r2SCAN gives YMg5Ag (Cmcm) a volume of the conventional unit cell (28 atoms) of 638.7 Å³.
r2SCAN gives Sr3Lu2O2F8 (C2/m) a volume of the conventional unit cell of 444.0 Å³ and a number of atoms in the cell of 30.
GFN1-xTB (tight binding) gives SiGe (P63/mmc) a volume of the conventional unit cell of 74.31 Å³ and a number of atoms in the cell of 4.
r2SCAN gives CdInPSe (R3m) a volume of the conventional unit cell (hexagonal axes) of 326.1 Å³ and a number of formula units Z of 3.